Calculated properties

Crystal	Space group	Method	Result
tetragonal SiS2	I-42d	DFT-PBEsol	unit-cell volume (Z = 4) 260.5 Å³
TaWN	P4/nmm	DFT-r2SCAN	unit-cell volume (6 atoms) 74.90 Å³
ThPtIn	P-62m	DFT-r2SCAN	unit-cell volume (Z = 3) 209.6 Å³; volume per atom 23.29 Å³
Ga1 In3 P1 Sb3	Pm	SOGGA	unit-cell volume 242.4 Å³; number of formula units Z 1
O2 Si1	Cc	Vashishta (force field)	unit-cell volume (24 atoms) 346.2 Å³; volume per atom 14.42 Å³
Al1 Ga2 Zr1	P4/mmm	DFT-r2SCAN	unit-cell volume (Z = 1) 68.08 Å³
Ga1 In2 Zr5	I4/mcm	PET-OMat-S (machine-learned potential)	unit-cell volume (32 atoms) 699.5 Å³; volume per atom 21.86 Å³
Ga1 Gd1	Cmcm	DFT-r2SCAN	unit-cell volume 195.2 Å³; number of atoms in the cell 8
Mg2Ni9Ge7	P-3m1	DFT-PBEsol	unit-cell volume 252.4 Å³; number of atoms in the cell 18; volume per atom 14.02 Å³
FeAlO2Cl2	Pmm2	r²SCAN+U+rVV10	unit-cell volume 93.30 Å³; number of atoms in the cell 6
Ba3 Ge1 S4	Pm-3m	RPBE	unit-cell volume (Z = 1) 256.9 Å³; volume per atom 32.12 Å³
Ba3 Cl2 Lu2 O5	I4/mmm	DFT-PBE	unit-cell volume 480.7 Å³; number of formula units Z 2
Cr1 Mg2 Mn1 Te4	C2	r²SCAN+rVV10	unit-cell volume 506.6 Å³; number of atoms in the cell 16
Al1 Cu2 S2 Se1	Cc	DFT-r2SCAN	unit-cell volume 458.4 Å³; number of formula units Z 4
Al2 B2 Ni1	P4/mbm	DFT-PBEsol	unit-cell volume (10 atoms) 96.30 Å³
Bi2 Ca2 S1 Sr2	I4/mmm	DFT (LDA)	unit-cell volume 445.6 Å³; number of atoms in the cell 14; volume per atom 31.83 Å³
Al2 Nb1 W12	I4/m	DFT-r2SCAN	unit-cell volume (Z = 2) 476.6 Å³
Ag1 Au1 Sn8	C222	DFT-PBEsol	unit-cell volume 497.5 Å³; number of formula units Z 2
TaVH	Cm	DFT-PBEsol	unit-cell volume 66.45 Å³; number of formula units Z 2; volume per atom 11.07 Å³
B2 C2 Mg1	Pnnm	DFT-r2SCAN	unit-cell volume (10 atoms) 91.98 Å³; volume per atom 9.198 Å³
Au4 Ba1 Pd2	I4/mmm	DFT-r2SCAN	unit-cell volume 279.8 Å³; number of formula units Z 2
Am1 I4 La1	C2/c	r²SCAN+rVV10	unit-cell volume (24 atoms) 908.9 Å³
BaLu2PdO5	P4/mbm	DFT-r2SCAN	unit-cell volume 239.9 Å³; number of formula units Z 2
Ag2 Al1 Ba6	Fmmm	r²SCAN+rVV10	unit-cell volume 1565 Å³; number of atoms in the cell 36
ordered Ta0.4Nb0.6N	C2/m	DFT-PBEsol	unit-cell volume (20 atoms) 210.8 Å³
B1 Ca1 P1 Pt2	I4mm	MS-B86bl	unit-cell volume 147.8 Å³; number of atoms in the cell 10; volume per atom 14.78 Å³
Mo2 Se8 Ti1 W1	P3m1	HSE06+D3(BJ)	unit-cell volume 231.0 Å³; number of atoms in the cell 12
bcc Ba	-	PET-MAD-S 1.6 (machine-learned potential)	unit-cell volume 125.9 Å³; number of atoms in the cell 2
Ag1 Co3 Pd2 Sb6	R-3	GAM	unit-cell volume (hexagonal axes, Z = 3) 708.8 Å³
As3 In4 P1	I-42m	PBE+D3(BJ)	unit-cell volume 448.3 Å³; number of formula units Z 2
Al1 In1 N2	R-3m	DFT-PBEsol	unit-cell volume (hexagonal axes) 125.0 Å³; number of formula units Z 3; volume per atom 10.42 Å³
Ba1 Mg1 Te2	P4/mmm	PET-OMAD-S (machine-learned potential)	unit-cell volume (Z = 1) 141.4 Å³